DFT results

LDA gives hexagonal-diamond Ge a volume of the conventional unit cell of 88.46 Å³ and a number of atoms in the cell of 4.
r2SCAN gives Cu2TlAlS4 in I-4 a cell volume V of 323.2 Å³ and a number of formula units Z of 2.
MS1 gives La3CSb in Pm-3m a volume of the conventional unit cell of 138.1 Å³, a number of formula units Z of 1 and a volume per atom of 27.62 Å³.
r2SCAN gives Ti4GaB6 in P-6m2 a unit-cell volume of 110.2 Å³ and a number of atoms in the cell of 11.